First-principles data

Calculations on CaScTaIr2 (I-4m2) with r2SCAN meta-GGA yield an average DOS within approximately ±0.2 eV of the Fermi level of 0.683 states/eV per atom.